| formula | symmetry | method | result |
|---|---|---|---|
| Li5 O4 V1 | #2 | r2SCAN+U | hole effective mass mh* at 5° from [001] 25 mₑ |
| N6 Na3 Ta1 U2 | #12 | r2SCAN | hole effective mass along [001] 7.8 mₑ |
| Br1 F4 Fe1 Hg1 | #12 | r2SCAN+U+rVV10 | hole effective mass along [001] 0.49 mₑ |
| Cu2 Dy1 Ga1 O7 Sr2 | #46 | r2SCAN | hole effective mass along [010] 0.32 mₑ; hole effective mass along [001] 0.49 mₑ |
| Cs2 Sb2 Zr1 | #72 | r2SCAN+rVV10 | hole effective mass along [001] 0.16 mₑ; hole effective mass along [010] 0.94 mₑ; a-axis hole mass mh,a 3.0 mₑ |
| Cs3 Pm2 Te6 Tm1 | #12 | r2SCAN+rVV10 | a-axis hole mass mh,a 0.39 mₑ; hole effective mass along [010] 0.39 mₑ; out-of-plane hole effective mass (⊥ ab) 2.6 mₑ |
| C10H8Cl2MnN2 | Pban | r2SCAN+rVV10 | hole effective mass along [001] 3.4 mₑ; a-axis hole mass mh,a 40 mₑ |
| Be1 Rb4 Sb2 | #166 | r2SCAN+rVV10 | basal-plane hole effective mass 2.6 mₑ; hole effective mass along [001] 6.0 mₑ |
| Ag3ScF6 | P6322 | r2SCAN | basal-plane hole effective mass 44 mₑ; hole effective mass along [001] 25 mₑ |
| Ba1 K1 O4 Pa1 | #107 | r2SCAN | basal-plane hole effective mass 7.2 mₑ; hole effective mass along [001] 4.7 mₑ |
| C8H6Cd2I4N4 | #14 | r2SCAN+rVV10 | hole effective mass along [010] 2.0 mₑ; hole effective mass mh* at 6° from [001] 5.9 mₑ; mh at 6° to the (100) plane normal 25 mₑ |
| Au1 Li3 Mg2 O6 | #12 | r2SCAN | hole effective mass at 7° from [101] 1.4 mₑ; hole effective mass at 7° from [10−1] 2.6 mₑ; hole effective mass along [010] 15 mₑ |
| Ca2 Mn1 O6 V1 | #11 | r2SCAN+U | m* of holes at 18° from the a-axis 2.7 mₑ; hole effective mass along [010] 4.8 mₑ; hole effective mass at 18° from the c* axis 9.2 mₑ |
| Sr2ZnZrSe5 | Cmc21 | r2SCAN+rVV10 | hole effective mass along [001] 0.58 mₑ; a-axis hole mass mh,a 0.94 mₑ; hole effective mass along [010] 1.3 mₑ |
| gadolinium aluminate (GdAlO3) | #74 | r2SCAN | a-axis hole mass mh,a 1.6 mₑ; hole effective mass along [001] 1.8 mₑ; hole effective mass along [010] 2.5 mₑ |
| Hf3 Lu4 O12 | #2 | r2SCAN | hole effective mass at 23° from [11−1] 9.1 mₑ; hole effective mass at 17° from [101] 14 mₑ; effective hole mass along a direction 20 degrees from the crystallographic b axis 16 mₑ |
| F5 Rh1 Tl2 | #15 | r2SCAN | hole effective mass at 13° from the c* axis 2.0 mₑ; m* of holes at 13° from the a-axis 3.4 mₑ; hole effective mass along [010] 7.1 mₑ |
| kappa-sodium disilicate | - | r2SCAN | a-axis hole mass mh,a 6.8 mₑ; hole effective mass along [001] 8.6 mₑ; hole effective mass along [010] 11 mₑ |
| C18H8N2 | #14 | r2SCAN+rVV10 | hole effective mass at 18° from [101] 3.7 mₑ; m* of holes at 28° from the a-axis 12 mₑ; hole effective mass along [010] 38 mₑ |
| TlGd(CO3)2 | C2/c | r2SCAN | hole effective mass at 11° from [101] 1.2 mₑ; hole effective mass along [010] 3.1 mₑ; hole effective mass at 2° from [10−1] 18 mₑ |
| Pd1 Ru1 Sb2 Ti2 | #122 | r2SCAN | basal-plane hole effective mass 0.97 mₑ; hole effective mass along [001] 0.94 mₑ |
| Ba2 Fe8 Ni3 O22 Sb2 | #12 | r2SCAN+U | a-axis hole mass mh,a 0.61 mₑ; hole effective mass along [010] 5.4 mₑ |
| Ba1 K2 O4 Zn2 | #12 | r2SCAN | hole effective mass along [010] 2.7 mₑ; hole effective mass at 12° from the c* axis 3.2 mₑ; m* of holes at 12° from the a-axis 7.2 mₑ |
| Cd1 Ga1 N1 O1 | #29 | r2SCAN | hole effective mass along [001] 1.1 mₑ; a-axis hole mass mh,a 1.2 mₑ; hole effective mass along [010] 3.8 mₑ |